Simulation summary

PuZrF6 [R-3m]; r2SCAN+U; absolute difference between majority- and minority-spin VBM energies 7.47 eV; opposite-spin CBM relative to the overall CBM 0.30 eV
K3GdI6 [C2]; r2SCAN+rVV10; absolute difference between majority- and minority-spin VBM energies 0.07 eV; opposite-spin CBM relative to the overall CBM 0.89 eV
Ca5MnBr12 [C2/m]; r2SCAN+U+rVV10; absolute difference between majority- and minority-spin VBM energies 0.23 eV; opposite-spin CBM relative to the overall CBM 0.20 eV
CrAmO6 [C2]; r2SCAN+rVV10; absolute difference between majority- and minority-spin VBM energies 0.28 eV; opposite-spin CBM relative to the overall CBM 0.90 eV
NpAmO3 [Pnma]; r2SCAN+U; absolute difference between majority- and minority-spin VBM energies 3.57 eV; opposite-spin CBM relative to the overall CBM 1.06 eV
Rb2HgNpBr6 [R3]; r2SCAN+U; absolute difference between majority- and minority-spin VBM energies 0.01 eV; opposite-spin CBM relative to the overall CBM 0.81 eV
double perovskite Y2NiMnO6; r2SCAN+U; absolute difference between majority- and minority-spin VBM energies 0.42 eV; opposite-spin CBM relative to the overall CBM 0.82 eV
KPbNpCl6 [P-31c]; r2SCAN+U; absolute difference between majority- and minority-spin VBM energies 1.76 eV; opposite-spin CBM relative to the overall CBM 0.54 eV
Pb2YbSbO6 [C2/m]; r²SCAN; absolute difference between majority- and minority-spin VBM energies 0.04 eV; opposite-spin CBM relative to the overall CBM 1.98 eV
Tl2MnBr5 [Cm]; r2SCAN+U+rVV10; absolute difference between majority- and minority-spin VBM energies 0.35 eV; opposite-spin CBM relative to the overall CBM 2.54 eV
LiEuO2 [Pnma]; r²SCAN; absolute difference between majority- and minority-spin VBM energies 1.37 eV; opposite-spin CBM relative to the overall CBM 3.81 eV
C4H6Cl2CuN2O2 [Pc]; r2SCAN+rVV10; absolute difference between majority- and minority-spin VBM energies 0.29 eV; opposite-spin CBM relative to the overall CBM 1.09 eV
CeB4O6(OH)2Cl [Cc]; r2SCAN+U; absolute difference between majority- and minority-spin VBM energies 2.11 eV; opposite-spin CBM relative to the overall CBM 0.88 eV
Na2USnTe4 [P2/m]; r2SCAN+rVV10; absolute difference between majority- and minority-spin VBM energies 0.07 eV; opposite-spin CBM relative to the overall CBM 1.04 eV
NaMgMnCl6 [C2/c]; r2SCAN+U; absolute difference between majority- and minority-spin VBM energies 0.42 eV; opposite-spin CBM relative to the overall CBM 2.65 eV
GdCrO4 [I4122]; r2SCAN+U; absolute difference between majority- and minority-spin VBM energies 2.14 eV; opposite-spin CBM relative to the overall CBM 0.67 eV